Simulation summary

[DFT-r2SCAN] AuAgCuMg (#129): imaginary part of the dielectric constant due to interband transitions at 3 eV = 6.7, imaginary part of the dielectric constant due to interband transitions at 5 eV = 4.1
[DFT-r2SCAN] Ru4TiSc3 (#123): imaginary part of the dielectric constant due to interband transitions at 3 eV = 20, imaginary part of the dielectric constant due to interband transitions at 5 eV = 13
[r²SCAN+U] Ta2CrSr3O9 (#164): imaginary part of the dielectric constant due to interband transitions at 3 eV = 0.10, imaginary part of the dielectric constant due to interband transitions at 5 eV = 0.76
[DFT-r2SCAN] AgAuAl (P-6m2): imaginary part of the dielectric constant due to interband transitions at 0.5 eV = 27, imaginary part of the dielectric constant due to interband transitions at 0.75 eV = 42, imaginary part of the dielectric constant due to interband transitions at 1 eV = 39, imaginary part of the dielectric constant due to interband transitions at 1.25 eV = 28, imaginary part of the dielectric constant due to interband transitions at 1.5 eV = 23, imaginary part of the dielectric constant due to interband transitions at 2 eV = 28
[DFT-r2SCAN] Zn5Au2Sr (#71): imaginary part of the dielectric constant due to interband transitions at 3 eV = 5.2, imaginary part of the dielectric constant due to interband transitions at 5 eV = 5.0
[DFT-r2SCAN] ZnAuYLa (#99): imaginary part of the dielectric constant due to interband transitions at 3 eV = 7.2, imaginary part of the dielectric constant due to interband transitions at 5 eV = 5.6
[DFT-r2SCAN] Eu2Li6P5 (#139): imaginary part of the dielectric constant due to interband transitions at 0.5 eV = 11, imaginary part of the dielectric constant due to interband transitions at 0.75 eV = 5.7, imaginary part of the dielectric constant due to interband transitions at 1 eV = 7.1, imaginary part of the dielectric constant due to interband transitions at 1.25 eV = 4.3, imaginary part of the dielectric constant due to interband transitions at 1.5 eV = 3.7, imaginary part of the dielectric constant due to interband transitions at 2 eV = 3.5
[DFT-r2SCAN] AuAgSe2 (#14): imaginary part of the dielectric constant due to interband transitions at 3 eV = 7.0, imaginary part of the dielectric constant due to interband transitions at 5 eV = 8.7
[DFT-r2SCAN] PdIrLa2P2 (#187): imaginary part of the dielectric constant due to interband transitions at 0.5 eV = 47, imaginary part of the dielectric constant due to interband transitions at 0.75 eV = 27, imaginary part of the dielectric constant due to interband transitions at 1 eV = 24, imaginary part of the dielectric constant due to interband transitions at 1.25 eV = 19, imaginary part of the dielectric constant due to interband transitions at 1.5 eV = 13, imaginary part of the dielectric constant due to interband transitions at 2 eV = 10
[r²SCAN+rVV10] BiLa6Se5 (#12): imaginary part of the dielectric constant due to interband transitions at 3 eV = 3.3, imaginary part of the dielectric constant due to interband transitions at 5 eV = 6.6
[DFT-r2SCAN] Ca3YAu4 (Im-3m): imaginary part of the dielectric constant due to interband transitions at 3 eV = 6.6, imaginary part of the dielectric constant due to interband transitions at 5 eV = 6.0
[DFT-r2SCAN] Ir3ZrB2 (#191): imaginary part of the dielectric constant due to interband transitions at 3 eV = 18, imaginary part of the dielectric constant due to interband transitions at 5 eV = 10
[DFT-r2SCAN] GaZn3Rh4 (#123): imaginary part of the dielectric constant due to interband transitions at 0.5 eV = 20, imaginary part of the dielectric constant due to interband transitions at 0.75 eV = 14, imaginary part of the dielectric constant due to interband transitions at 1 eV = 13, imaginary part of the dielectric constant due to interband transitions at 1.25 eV = 11, imaginary part of the dielectric constant due to interband transitions at 1.5 eV = 10, imaginary part of the dielectric constant due to interband transitions at 2 eV = 13
[DFT-r2SCAN] L12 GaFe3 (#221): imaginary part of the dielectric constant due to interband transitions at 0.5 eV = 26, imaginary part of the dielectric constant due to interband transitions at 0.75 eV = 46, imaginary part of the dielectric constant due to interband transitions at 1 eV = 61, imaginary part of the dielectric constant due to interband transitions at 1.25 eV = 48, imaginary part of the dielectric constant due to interband transitions at 1.5 eV = 49, imaginary part of the dielectric constant due to interband transitions at 2 eV = 25
[DFT-r2SCAN] Zn3CrHf4 (#123): imaginary part of the dielectric constant due to interband transitions at 0.5 eV = 37, imaginary part of the dielectric constant due to interband transitions at 0.75 eV = 34, imaginary part of the dielectric constant due to interband transitions at 1 eV = 25, imaginary part of the dielectric constant due to interband transitions at 1.25 eV = 25, imaginary part of the dielectric constant due to interband transitions at 1.5 eV = 23, imaginary part of the dielectric constant due to interband transitions at 2 eV = 24
[DFT-r2SCAN] Ni3AsS (#26): imaginary part of the dielectric constant due to interband transitions at 3 eV = 11, imaginary part of the dielectric constant due to interband transitions at 5 eV = 4.6